formula & symmetry & system & theory & remark & result \\
\hline
TeS & P1 & holes & HSE06 + spin-orbit coupling & - & peak relaxation-time-normalized power factor at 300 K 18 ×10¹⁰ W/(m K² s); peak relaxation-time-normalized power factor at 600 K 47 ×10¹⁰ W/(m K² s); peak relaxation-time-normalized power factor at 900 K 69 ×10¹⁰ W/(m K² s) \\
ordered Hg$_{0.5}$Zn$_{0.5}$Se & Pmn2$_1$ & holes & HSE06 + spin-orbit coupling & - & peak relaxation-time-normalized power factor at 300 K 4.0 ×10¹⁰ W/(m K² s); peak relaxation-time-normalized power factor at 600 K 11 ×10¹⁰ W/(m K² s); peak relaxation-time-normalized power factor at 900 K 22 ×10¹⁰ W/(m K² s) \\
cubic rubidium selenide & - & negative charge carriers (e⁻) & r2SCAN + spin-orbit coupling & - & peak relaxation-time-normalized power factor at 300 K 2.4 ×10¹⁰ W/(m K² s); peak relaxation-time-normalized power factor at 600 K 6.6 ×10¹⁰ W/(m K² s); peak relaxation-time-normalized power factor at 900 K 12 ×10¹⁰ W/(m K² s) \\
ZnAg$_2$Ba$_2$O$_2$Se$_2$ & Cmce & holes & r2SCAN + spin-orbit coupling & - & maximum power factor divided by relaxation time at 300 K with a Seebeck coefficient magnitude of at least 100 μV/K 4.7 ×10¹⁰ W/(m K² s) \\
SrSi7P10 & P1 & holes & HSE06 + spin-orbit coupling & - & peak relaxation-time-normalized power factor at 300 K 9.2 ×10¹⁰ W/(m K² s); peak relaxation-time-normalized power factor at 600 K 15 ×10¹⁰ W/(m K² s); peak relaxation-time-normalized power factor at 900 K 16 ×10¹⁰ W/(m K² s) \\
C$_3$H$_9$Li$_2$NO$_7$S & P$\bar{1}$ & negative charge carriers (e⁻) & r2SCAN + spin-orbit coupling & The electrons are so heavy that they may hop rather than move in bands, which the calculation assumes & peak relaxation-time-normalized power factor at 300 K 2.7 ×10¹⁰ W/(m K² s); peak relaxation-time-normalized power factor at 600 K 2.1 ×10¹⁰ W/(m K² s); peak relaxation-time-normalized power factor at 900 K 1.7 ×10¹⁰ W/(m K² s) \\
GaCdSbTe & R3m & holes & HSE06 + spin-orbit coupling & - & maximum power factor divided by relaxation time at 300 K with a Seebeck coefficient magnitude of at least 100 μV/K 3.5 ×10¹⁰ W/(m K² s); maximum power factor divided by relaxation time at 600 K with a Seebeck coefficient magnitude of at least 100 μV/K 13 ×10¹⁰ W/(m K² s) \\
pilsenite (Bi4Te3) & R-3m & holes & r2SCAN + spin-orbit coupling & The undoped crystal's own electrons and holes change the coefficient by 10 μV/K or more up to 10¹⁹ per cm³ at 300 K, up to 10²⁰ at 600 K and up to 10²⁰ at 900 K, and the second set's often at heavier doping and lower temperature too. Those values, of which some even have their sign reversed, hang on the overlap, and on giving electrons and holes the same relaxation time. r2SCAN can close a real gap & maximum power factor divided by relaxation time at 300 K with a Seebeck coefficient magnitude of at least 100 μV/K 19 ×10¹⁰ W/(m K² s) \\
bismuth triiodide (BiI$_3$) & P$\bar{3}$1m & holes & HSE06 + spin-orbit coupling & - & peak relaxation-time-normalized power factor at 300 K 12 ×10¹⁰ W/(m K² s); peak relaxation-time-normalized power factor at 600 K 23 ×10¹⁰ W/(m K² s); peak relaxation-time-normalized power factor at 900 K 30 ×10¹⁰ W/(m K² s) \\
SrBa$_2$F$_6$ & Immm & holes & HSE06 + spin-orbit coupling & The holes are so heavy that they may hop rather than move in bands, which the calculation assumes & peak relaxation-time-normalized power factor at 300 K 12 ×10¹⁰ W/(m K² s); peak relaxation-time-normalized power factor at 600 K 10 ×10¹⁰ W/(m K² s); peak relaxation-time-normalized power factor at 900 K 9.8 ×10¹⁰ W/(m K² s) \\
InTeO$_3$Cl & P2$_1$/c & negative charge carriers (e⁻) & HSE06 + spin-orbit coupling & - & peak relaxation-time-normalized power factor at 300 K 10 ×10¹⁰ W/(m K² s); peak relaxation-time-normalized power factor at 600 K 27 ×10¹⁰ W/(m K² s); peak relaxation-time-normalized power factor at 900 K 39 ×10¹⁰ W/(m K² s) \\
wurtzite copper hydride & - & holes & HSE06 + spin-orbit coupling & - & maximum power factor divided by relaxation time at 300 K with a Seebeck coefficient magnitude of at least 100 μV/K 18 ×10¹⁰ W/(m K² s) \\
ScBiTe$_3$ & R3m & negative charge carriers (e⁻) & r2SCAN + spin-orbit coupling & The undoped crystal's own electrons and holes change the coefficient by 10 μV/K or more up to 10¹⁹ per cm³ at 300 K, up to 10¹⁹ at 600 K and up to 10²⁰ at 900 K, and the second set's often at heavier doping and lower temperature too. Those values, of which some even have their sign reversed, hang on the gap, and on giving electrons and holes the same relaxation time. r2SCAN usually makes a gap too narrow. HSE06 gives these bands a gap of 0.02 eV & maximum power factor divided by relaxation time at 300 K with a Seebeck coefficient magnitude of at least 100 μV/K 2.0 ×10¹⁰ W/(m K² s) \\
BiGaNi$_2$Zr$_2$ & I$\bar{4}$2d & negative charge carriers (e⁻) & r2SCAN + spin-orbit coupling & The undoped crystal's own electrons and holes change the coefficient by 10 μV/K or more up to 10¹⁸ per cm³ at 600 K and up to 10¹⁹ at 900 K, and the second set's often at heavier doping and lower temperature too. Those values hang on the gap, and on giving electrons and holes the same relaxation time. HSE06 gives these bands a gap of 0.60 eV & peak relaxation-time-normalized power factor at 300 K 14 ×10¹⁰ W/(m K² s); peak relaxation-time-normalized power factor at 600 K 35 ×10¹⁰ W/(m K² s); peak relaxation-time-normalized power factor at 900 K 61 ×10¹⁰ W/(m K² s) \\
kotoite-type cadmium orthoborate & - & holes & HSE06 + spin-orbit coupling & - & peak relaxation-time-normalized power factor at 300 K 6.5 ×10¹⁰ W/(m K² s); peak relaxation-time-normalized power factor at 600 K 18 ×10¹⁰ W/(m K² s); peak relaxation-time-normalized power factor at 900 K 28 ×10¹⁰ W/(m K² s) \\
KSb$_2$PO$_{12}$S$_2$ & P$\bar{1}$ & holes & HSE06 + spin-orbit coupling & - & peak relaxation-time-normalized power factor at 300 K 9.2 ×10¹⁰ W/(m K² s); peak relaxation-time-normalized power factor at 600 K 11 ×10¹⁰ W/(m K² s); peak relaxation-time-normalized power factor at 900 K 12 ×10¹⁰ W/(m K² s) \\
Tb$_2$Ba$_3$O$_5$Cl$_2$ & I4/mmm & negative charge carriers (e⁻) & HSE06 & - & peak relaxation-time-normalized power factor at 300 K 3.6 ×10¹⁰ W/(m K² s); peak relaxation-time-normalized power factor at 600 K 9.1 ×10¹⁰ W/(m K² s); peak relaxation-time-normalized power factor at 900 K 17 ×10¹⁰ W/(m K² s) \\
gamma-Cu$_3$SbS$_3$ & - & holes & r2SCAN + spin-orbit coupling & The undoped crystal's own electrons and holes change the coefficient by 10 μV/K or more up to 10¹⁸ per cm³ at 900 K, and the second set's often at heavier doping and lower temperature too. Those values hang on the gap, and on giving electrons and holes the same relaxation time. r2SCAN usually makes a gap too narrow. HSE06 gives these bands a gap of 1.93 eV & maximum power factor divided by relaxation time at 300 K with a Seebeck coefficient magnitude of at least 100 μV/K 8.0 ×10¹⁰ W/(m K² s) \\
mercury indium selenide (HgIn$_2$Se$_4$) & I$\bar{4}$ & holes & r2SCAN + spin-orbit coupling & The undoped crystal's own electrons and holes change the coefficient by 10 μV/K or more up to 10¹⁸ per cm³ at 900 K, and the second set's often at heavier doping and lower temperature too. Those values hang on the gap, and on giving electrons and holes the same relaxation time. r2SCAN usually makes a gap too narrow. HSE06 gives these bands a gap of 1.33 eV & maximum power factor divided by relaxation time at 300 K with a Seebeck coefficient magnitude of at least 100 μV/K 7.6 ×10¹⁰ W/(m K² s) \\
NbInO$_3$ & R$\bar{3}$ & negative charge carriers (e⁻) & r2SCAN + spin-orbit coupling & The undoped crystal's own electrons and holes change the coefficient by 10 μV/K or more up to 10¹⁸ per cm³ at 900 K, and the second set's often at heavier doping and lower temperature too. Those values hang on the gap, and on giving electrons and holes the same relaxation time. r2SCAN usually makes a gap too narrow. HSE06 gives these bands a gap of 1.53 eV & peak relaxation-time-normalized power factor at 300 K 32 ×10¹⁰ W/(m K² s); peak relaxation-time-normalized power factor at 600 K 40 ×10¹⁰ W/(m K² s); peak relaxation-time-normalized power factor at 900 K 42 ×10¹⁰ W/(m K² s) \\
1T-hafnium disulfide & - & negative charge carriers (e⁻) & r2SCAN + spin-orbit coupling & The undoped crystal's own electrons and holes change the coefficient by 10 μV/K or more up to 10¹⁸ per cm³ at 900 K, and the second set's often at heavier doping and lower temperature too. Those values hang on the gap, and on giving electrons and holes the same relaxation time. r2SCAN usually makes a gap too narrow. HSE06 gives these bands a gap of 1.84 eV & peak relaxation-time-normalized power factor at 300 K 29 ×10¹⁰ W/(m K² s); peak relaxation-time-normalized power factor at 600 K 76 ×10¹⁰ W/(m K² s); peak relaxation-time-normalized power factor at 900 K 120 ×10¹⁰ W/(m K² s) \\
half-Heusler BiRhHf & - & negative charge carriers (e⁻) & HSE06 + spin-orbit coupling & - & peak relaxation-time-normalized power factor at 300 K 21 ×10¹⁰ W/(m K² s); peak relaxation-time-normalized power factor at 600 K 53 ×10¹⁰ W/(m K² s); peak relaxation-time-normalized power factor at 900 K 84 ×10¹⁰ W/(m K² s) \\
NaSr3Be3(BO3)3F4 & R3m & electrons & r2SCAN + spin-orbit coupling & - & peak relaxation-time-normalized power factor at 300 K 3.0 ×10¹⁰ W/(m K² s); peak relaxation-time-normalized power factor at 600 K 8.5 ×10¹⁰ W/(m K² s); peak relaxation-time-normalized power factor at 900 K 15 ×10¹⁰ W/(m K² s) \\
AlAgGe$_2$O$_6$ & C2/c & holes & r2SCAN + spin-orbit coupling & - & peak relaxation-time-normalized power factor at 300 K 5.7 ×10¹⁰ W/(m K² s); peak relaxation-time-normalized power factor at 600 K 7.3 ×10¹⁰ W/(m K² s); peak relaxation-time-normalized power factor at 900 K 6.8 ×10¹⁰ W/(m K² s) \\